When Nb3P4 (space group C2/m, monoclinic) is calculated with r2SCAN+rVV10, the unit cell volume is 249.6 Å³ and the number of formula units Z is 2.